Computed values

Na2W2O7 (disodium ditungstate) (Cmce) | revPBE | unit cell volume 1393 Å³ | number of formula units Z 8 | volume per atom 15.83 Å³
RhAgCu2 (Pmm2) | SevenNet-0 (machine-learned potential) | unit cell volume 113.4 Å³ | number of atoms in the cell 8
O3Pb2Zn (Immm) | GGA-PBE | unit cell volume (Z = 2) 192.7 Å³
gamma-Ge3N4 (Fd-3m) | PET-OMAD-S (machine-learned potential) | unit cell volume 556.7 Å³ | number of atoms in the cell 56 | volume per atom 9.940 Å³
Rb2PbGeO4 (C2) | GGA-PBEsol | unit cell volume 339.7 Å³ | number of atoms in the cell 16
KNaCdPbS4 (C2) | PET-OMAD-S (machine-learned potential) | unit cell volume (Z = 2) 437.6 Å³
Fe3O8Si2 (P21/c) | HSE06 | unit cell volume 285.7 Å³ | number of formula units Z 2 | volume per atom 10.99 Å³
In9KNi2 (P6/mmm) | r²SCAN | unit cell volume 287.2 Å³ | number of atoms in the cell 12
AlB2O6Y (R-3) | r2SCANh | unit cell volume (hexagonal axes, 30 atoms) 289.9 Å³ | volume per atom 9.664 Å³
AlAs2Ga (P3m1) | AM05 | unit cell volume (4 atoms) 91.56 Å³
As2Sc3Se (Immm) | r²SCAN | unit cell volume (12 atoms) 245.5 Å³
NbN (niobium(III) nitride) (I41md) | MACE-MPA-0+D3(BJ) (machine-learned potential) | unit cell volume (8 atoms) 86.30 Å³
BaRhSi (P4/nmm) | GGA-PBE | unit cell volume 170.0 Å³ | number of formula units Z 2 | volume per atom 28.34 Å³
Bi2Se3 (dibismuth triselenide) (Pnma) | HSE06+D3 | unit cell volume (Z = 4) 534.0 Å³
CaO2 (C2/c) | SOGGA11-X | unit cell volume 149.7 Å³ | number of atoms in the cell 12
CdF6LiRb2 (Fm-3m) | optB88-vdW | unit cell volume 609.0 Å³ | number of atoms in the cell 40
MgC2 (P42/mnm) | GGA-PBEsol | unit cell volume 75.57 Å³ | number of formula units Z 2
GeNiPt3Si3 (Pm) | GGA-PBEsol | unit cell volume (8 atoms) 115.6 Å³
CuS2 (copper disulphide) (Pnnm) | r²SCAN | unit cell volume 98.28 Å³ | number of atoms in the cell 6 | volume per atom 16.38 Å³
BeCdP4SiSn (I-4) | vdW-DF3-opt1 | unit cell volume (16 atoms) 329.3 Å³
rock-salt lithium chloride (Fm-3m) | GGA-PBE | unit cell volume 136.4 Å³ | number of atoms in the cell 8
Be2MoI2Cl5 (Pma2) | r2SCAN+U | unit cell volume (20 atoms) 621.8 Å³
LaSn2Ta2 (I4/mmm) | rMS-RPBEl | unit cell volume 237.3 Å³ | number of formula units Z 2
Tl2SnCl6 (thallium hexachlorostannate) (Fm-3m) | r2SCAN+rVV10 | unit cell volume 961.6 Å³ | number of formula units Z 4